{"formula": "ilmenite NaSbO3", "sg": "R-3", "xc": "DFT-r2SCAN", "phonon free energy at 50 K [meV per atom]": 68, "phonon free energy at 100 K [meV per atom]": 67, "phonon free energy at 200 K [meV per atom]": 58, "phonon free energy at 298 K [meV per atom]": 42, "phonon free energy at 600 K [meV per atom]": -42, "phonon free energy at 1000 K [meV per atom]": -209}
{"formula": "ordered Mg0.75Hg0.25O", "sg": "#31", "xc": "DFT-r2SCAN", "phonon free energy at 50 K [meV per atom]": 65, "phonon free energy at 100 K [meV per atom]": 63, "phonon free energy at 200 K [meV per atom]": 53, "phonon free energy at 298 K [meV per atom]": 36, "phonon free energy at 600 K [meV per atom]": -52, "phonon free energy at 1000 K [meV per atom]": -224}
{"formula": "La(CO3)(OH)", "sg": "P212121", "xc": "DFT-r2SCAN", "phonon free energy at 50 K [meV per atom]": 122, "phonon free energy at 100 K [meV per atom]": 120, "phonon free energy at 200 K [meV per atom]": 111, "phonon free energy at 298 K [meV per atom]": 96, "phonon free energy at 600 K [meV per atom]": 20, "phonon free energy at 1000 K [meV per atom]": -130}
{"formula": "strontium iron niobate", "sg": "#14", "xc": "r²SCAN+U", "phonon free energy at 50 K [meV per atom]": 58, "phonon free energy at 100 K [meV per atom]": 56, "phonon free energy at 200 K [meV per atom]": 45, "phonon free energy at 298 K [meV per atom]": 26, "phonon free energy at 600 K [meV per atom]": -71, "phonon free energy at 1000 K [meV per atom]": -255}
{"formula": "Ni2O(SO4)", "sg": "#12", "xc": "r²SCAN+U", "phonon free energy at 50 K [meV per atom]": 85, "phonon free energy at 100 K [meV per atom]": 83, "phonon free energy at 200 K [meV per atom]": 74, "phonon free energy at 298 K [meV per atom]": 58, "phonon free energy at 600 K [meV per atom]": -23, "phonon free energy at 1000 K [meV per atom]": -182}
{"formula": "ZnWO4", "sg": "C2/c", "xc": "r²SCAN+rVV10", "phonon free energy at 50 K [meV per atom]": 71, "phonon free energy at 100 K [meV per atom]": 69, "phonon free energy at 200 K [meV per atom]": 59, "phonon free energy at 298 K [meV per atom]": 42, "phonon free energy at 600 K [meV per atom]": -46, "phonon free energy at 1000 K [meV per atom]": -218}
{"formula": "MnScO3", "sg": "#14", "xc": "r²SCAN+U", "phonon free energy at 50 K [meV per atom]": 68, "phonon free energy at 100 K [meV per atom]": 67, "phonon free energy at 200 K [meV per atom]": 59, "phonon free energy at 298 K [meV per atom]": 45, "phonon free energy at 600 K [meV per atom]": -35, "phonon free energy at 1000 K [meV per atom]": -197}
{"formula": "MnC10O2N8H8", "sg": "P-1", "xc": "r²SCAN+rVV10", "phonon free energy at 50 K [meV per atom]": 178, "phonon free energy at 100 K [meV per atom]": 176, "phonon free energy at 200 K [meV per atom]": 169, "phonon free energy at 298 K [meV per atom]": 158, "phonon free energy at 600 K [meV per atom]": 99, "phonon free energy at 1000 K [meV per atom]": -18}
{"formula": "niobium tin carbide MAX phase", "sg": "#194", "xc": "DFT-r2SCAN", "phonon free energy at 50 K [meV per atom]": 49, "phonon free energy at 100 K [meV per atom]": 46, "phonon free energy at 200 K [meV per atom]": 32, "phonon free energy at 298 K [meV per atom]": 9, "phonon free energy at 600 K [meV per atom]": -101, "phonon free energy at 1000 K [meV per atom]": -305}
{"formula": "KAl2(PO4)2(OH)·4H2O", "sg": "#32", "xc": "r²SCAN+rVV10", "phonon free energy at 50 K [meV per atom]": 166, "phonon free energy at 100 K [meV per atom]": 165, "phonon free energy at 200 K [meV per atom]": 160, "phonon free energy at 298 K [meV per atom]": 150, "phonon free energy at 600 K [meV per atom]": 94, "phonon free energy at 1000 K [meV per atom]": -24}
{"formula": "InTaO4", "sg": "Pnc2", "xc": "DFT-r2SCAN", "phonon free energy at 50 K [meV per atom]": 67, "phonon free energy at 100 K [meV per atom]": 66, "phonon free energy at 200 K [meV per atom]": 57, "phonon free energy at 298 K [meV per atom]": 40, "phonon free energy at 600 K [meV per atom]": -46, "phonon free energy at 1000 K [meV per atom]": -215}
{"formula": "TbGa3", "sg": "#194", "xc": "DFT-r2SCAN", "phonon free energy at 50 K [meV per atom]": 24, "phonon free energy at 100 K [meV per atom]": 19, "phonon free energy at 200 K [meV per atom]": -4, "phonon free energy at 298 K [meV per atom]": -39, "phonon free energy at 600 K [meV per atom]": -188, "phonon free energy at 1000 K [meV per atom]": -447}
{"formula": "potassium tetrafluoroaurate", "sg": "#140", "xc": "DFT-r2SCAN", "phonon free energy at 50 K [meV per atom]": 45, "phonon free energy at 100 K [meV per atom]": 40, "phonon free energy at 200 K [meV per atom]": 22, "phonon free energy at 298 K [meV per atom]": -6, "phonon free energy at 600 K [meV per atom]": -131, "phonon free energy at 1000 K [meV per atom]": -355}
{"formula": "FeGaSbO6", "sg": "#15", "xc": "r²SCAN+U", "phonon free energy at 50 K [meV per atom]": 69, "phonon free energy at 100 K [meV per atom]": 68, "phonon free energy at 200 K [meV per atom]": 60, "phonon free energy at 298 K [meV per atom]": 46, "phonon free energy at 600 K [meV per atom]": -35, "phonon free energy at 1000 K [meV per atom]": -198}
{"formula": "Li3VO4", "sg": "Pmn21", "xc": "DFT-r2SCAN", "phonon free energy at 50 K [meV per atom]": 80, "phonon free energy at 100 K [meV per atom]": 79, "phonon free energy at 200 K [meV per atom]": 73, "phonon free energy at 298 K [meV per atom]": 61, "phonon free energy at 600 K [meV per atom]": -10, "phonon free energy at 1000 K [meV per atom]": -158}
{"formula": "Sr3P2S8", "sg": "#167", "xc": "r²SCAN+rVV10", "phonon free energy at 50 K [meV per atom]": 43, "phonon free energy at 100 K [meV per atom]": 39, "phonon free energy at 200 K [meV per atom]": 22, "phonon free energy at 298 K [meV per atom]": -5, "phonon free energy at 600 K [meV per atom]": -127, "phonon free energy at 1000 K [meV per atom]": -346}
{"formula": "C4H20MnN2O10S2", "sg": "#2", "xc": "r²SCAN+U+rVV10", "phonon free energy at 50 K [meV per atom]": 212, "phonon free energy at 100 K [meV per atom]": 211, "phonon free energy at 200 K [meV per atom]": 206, "phonon free energy at 298 K [meV per atom]": 196, "phonon free energy at 600 K [meV per atom]": 147, "phonon free energy at 1000 K [meV per atom]": 44}
{"formula": "NaTbS2", "sg": "R-3m", "xc": "DFT-r2SCAN", "phonon free energy at 50 K [meV per atom]": 33, "phonon free energy at 100 K [meV per atom]": 29, "phonon free energy at 200 K [meV per atom]": 12, "phonon free energy at 298 K [meV per atom]": -17, "phonon free energy at 600 K [meV per atom]": -146, "phonon free energy at 1000 K [meV per atom]": -377}
{"formula": "Y2FeAlO6", "sg": "#14", "xc": "r²SCAN+U", "phonon free energy at 50 K [meV per atom]": 69, "phonon free energy at 100 K [meV per atom]": 68, "phonon free energy at 200 K [meV per atom]": 61, "phonon free energy at 298 K [meV per atom]": 46, "phonon free energy at 600 K [meV per atom]": -33, "phonon free energy at 1000 K [meV per atom]": -193}
{"formula": "AgSi2BO6", "sg": "#15", "xc": "DFT-r2SCAN", "phonon free energy at 50 K [meV per atom]": 100, "phonon free energy at 100 K [meV per atom]": 98, "phonon free energy at 200 K [meV per atom]": 90, "phonon free energy at 298 K [meV per atom]": 76, "phonon free energy at 600 K [meV per atom]": 5, "phonon free energy at 1000 K [meV per atom]": -139}
{"formula": "IrTaO4", "sg": "#109", "xc": "DFT-r2SCAN", "phonon free energy at 50 K [meV per atom]": 72, "phonon free energy at 100 K [meV per atom]": 71, "phonon free energy at 200 K [meV per atom]": 62, "phonon free energy at 298 K [meV per atom]": 47, "phonon free energy at 600 K [meV per atom]": -36, "phonon free energy at 1000 K [meV per atom]": -200}
{"formula": "ZrSnS3", "sg": "#62", "xc": "r²SCAN+rVV10", "phonon free energy at 50 K [meV per atom]": 35, "phonon free energy at 100 K [meV per atom]": 31, "phonon free energy at 200 K [meV per atom]": 12, "phonon free energy at 298 K [meV per atom]": -17, "phonon free energy at 600 K [meV per atom]": -147, "phonon free energy at 1000 K [meV per atom]": -379}
{"formula": "Ba3Mn2HfO9", "sg": "#194", "xc": "r²SCAN+U", "phonon free energy at 50 K [meV per atom]": 60, "phonon free energy at 100 K [meV per atom]": 58, "phonon free energy at 200 K [meV per atom]": 48, "phonon free energy at 298 K [meV per atom]": 29, "phonon free energy at 600 K [meV per atom]": -64, "phonon free energy at 1000 K [meV per atom]": -245}
{"formula": "Ba3Sb2O6", "sg": "#2", "xc": "DFT-r2SCAN", "phonon free energy at 50 K [meV per atom]": 45, "phonon free energy at 100 K [meV per atom]": 40, "phonon free energy at 200 K [meV per atom]": 21, "phonon free energy at 298 K [meV per atom]": -7, "phonon free energy at 600 K [meV per atom]": -134, "phonon free energy at 1000 K [meV per atom]": -359}